Computed values

Task: estimate the HSE06 hybrid DFT result for MgPb2Se4Sn (C2/m) (at a pressure of 3 GPa) (remark: without LO-TO splitting).
Answer: top optical phonon 213 cm⁻¹

Q: What does r2SCAN meta-GGA give for Sr3La4O9 (R32) (on the lattice of Ba3La4O9) (remark: without LO-TO splitting)?
A: The top optical phonon is 557 cm⁻¹.

Q: What does SOGGA give for BGa2InPSb3 (Cm) (+2% equibiaxial strain in (010)) (remark: without LO-TO splitting)?
A: The top optical phonon is 581 cm⁻¹.

Q: What does DFT (PBEsol) give for Au2Ti (I4/mmm) (+2.4% (100) biaxial strain, out-of-plane dimension fixed) (remark: without LO-TO splitting)?
A: The top optical phonon is 198 cm⁻¹.

Task: estimate the r2SCAN meta-GGA result for Cu2Sb-type MnAlGe (P4/nmm) (remark: without LO-TO splitting).
Answer: top optical phonon 345 cm⁻¹

Q: What does PET-OMat-S+D3(BJ) (machine-learned potential) give for Sr4Te3 (R-3m) (at a pressure of 1 GPa) (remark: without LO-TO splitting)?
A: The top optical phonon is 155 cm⁻¹.

Q: What does MACE-MPA-0 (machine-learned potential) give for Ag5Pt7 (C2/m) (remark: without LO-TO splitting)?
A: The top optical phonon is 190 cm⁻¹.

Task: estimate the MACE-MPA-0 (machine-learned potential) result for Co2Ni4Pt (Imm2) (remark: without LO-TO splitting).
Answer: top optical phonon 248 cm⁻¹

Q: What does HSE06+D3(BJ) give for C20H14F4O4 (P-1) (at a pressure of 0.5 GPa) (remark: without LO-TO splitting)?
A: The top optical phonon is 3270 cm⁻¹.

Task: estimate the r2SCAN+rVV10 result for Al2Rb4S5 (Pna2_1) (remark: without LO-TO splitting).
Answer: top optical phonon 510 cm⁻¹

Task: estimate the r2SCAN+rVV10 result for O8Pt3Zn (R-3m) (remark: without LO-TO splitting).
Answer: top optical phonon 618 cm⁻¹

Task: estimate the DFT (PBEsol) result for BaAuZn2Ga (I4mm) (remark: without LO-TO splitting).
Answer: top optical phonon 181 cm⁻¹

Q: What does SevenNet-0 (machine-learned potential) give for Cd6O8Ti (Fm-3m) (remark: without LO-TO splitting)?
A: The top optical phonon is 533 cm⁻¹.

Q: What does r2SCAN meta-GGA give for LuCuGe (P63/mmc) (on the lattice of LuCuSi) (remark: without LO-TO splitting)?
A: The top optical phonon is 279 cm⁻¹.

Task: estimate the MEAM (force field) result for Al3Ni (C2/m) (uniaxial [100] strain of -1%) (remark: doubtful: it relaxed to a cell whose proportions differ from the given one's by over 8%; without LO-TO splitting).
Answer: top optical phonon 387 cm⁻¹

Q: What does SevenNet-l3i5 (machine-learned potential) give for AgNi (P4/mmm) (remark: without LO-TO splitting)?
A: The top optical phonon is 240 cm⁻¹.

Task: estimate the r2SCAN meta-GGA result for Bi4Nb2O11 (P-1) (remark: without LO-TO splitting).
Answer: top optical phonon 871 cm⁻¹

Q: What does HSE06+D3 give for AgAs3Si2 (Cmc2_1) (remark: without LO-TO splitting)?
A: The top optical phonon is 437 cm⁻¹.

Task: estimate the HSE06 hybrid DFT result for In2OSi (I-42d) (remark: without LO-TO splitting).
Answer: top optical phonon 366 cm⁻¹

Q: What does HSE06+D3(BJ) give for C16H22O8 (P-1) (at a pressure of 3 GPa) (remark: without LO-TO splitting)?
A: The top optical phonon is 3209 cm⁻¹.

Task: estimate the r2SCAN+rVV10 result for Mo3Se6Te2W (P-6m2) (remark: without LO-TO splitting).
Answer: top optical phonon 349 cm⁻¹

Task: estimate the r2SCAN0 result for Hf3O8Sr2 (C2/m) (remark: without LO-TO splitting).
Answer: top optical phonon 682 cm⁻¹

Task: estimate the r2SCAN meta-GGA result for MoZn6 (Fm-3m) (remark: without LO-TO splitting).
Answer: top optical phonon 252 cm⁻¹

Task: estimate the GAM result for ordered Cs0.5Li0.5I (P4/nmm) (uniaxial [001] strain of -3%) (remark: without LO-TO splitting).
Answer: top optical phonon 332 cm⁻¹